Q: What does SevenNet-l3i5 (machine-learned potential) give for intermetallic CaAu2Zn5 (Immm)?
A: The volume of the conventional unit cell is 302.1 Å³ and the number of formula units Z is 2.

Q: What does PBEsol+D3(BJ) give for GaTlSeTe (P-6m2)?
A: The volume of the conventional unit cell (8 atoms) is 226.8 Å³.